Computed values

NaVO3 (space group R3c); r²SCAN; net magnetization 0.00 μ_B/atom
LuSbO4 (space group I41/a); r²SCAN+rVV10; net magnetization 0.00 μ_B/atom
AuBS2 (space group Ibam); HSEsol; net magnetization 0.00 μ_B/atom
Mn5FeCo2As2 (space group P42/mmc); r²SCAN; net magnetization 0.00 μ_B/atom